Computed values

Q: What does r2SCAN with HSE06 band edges give for substitutional sulfur on the oxygen site (S_O) in CaO₂ (C2/c) (assuming phase equilibrium with the bulk decomposition products)?
A: The formation energy with Fermi level at valence band top (charge +1) is 6.96 eV and the formation energy with Fermi level at valence band top (charge 0) is 8.72 eV.

Q: What does r2SCAN+rVV10 with HSE06 band edges give for an antimony interstitial (Sbᵢ) in zinc-blende AlSb (at the allowed chemical potentials that minimize its formation energy) (remark: further charges may be stable)?
A: The formation energy with Fermi level at valence band top (charge +3) is 2.28 eV, the formation energy with Fermi level at valence band top (charge +2) is 2.56 eV, the formation energy with Fermi level at valence band top (charge +1) is 2.72 eV, the formation energy with Fermi level at valence band top (charge 0) is 3.34 eV and the formation energy with Fermi level at valence band top (charge -1) is 4.20 eV.